DFT results

| Crystal | Symmetry | Theory | E_f [eV atom⁻¹] |
|---|---|---|---|
| GdH2NO5 | P2_1 | r²SCAN | -1.60 |
| Hf4InPC2 | P-6m2 | AM05 | -0.96 |
| Bi2CrZr6 | P-62m | r²SCAN | -0.28 |
| K4I2O9 | P63/mmc | r²SCAN | -1.10 |
| Pd2S3Tl | P-3m1 | r²SCAN | -0.46 |
| B2Rh3Tm | P6/mmm | r²SCAN | -0.79 |
| Y2FeIr2 | Immm | r²SCAN | -0.71 |
| AlB4P5 | R3m | PET-MAD-S 1.6 (machine-learned potential) | -0.37 |
| Zr2Pt2Ge | P4/mbm | r²SCAN | -0.91 |
| Ba7InO2Sb2 | I4/mmm | r2SCAN+rVV10 | -1.64 |
| Mn7GeN2 | P4/mmm | r²SCAN | -0.34 |
| AlCoIrNb | F-43m | r²SCAN | -0.68 |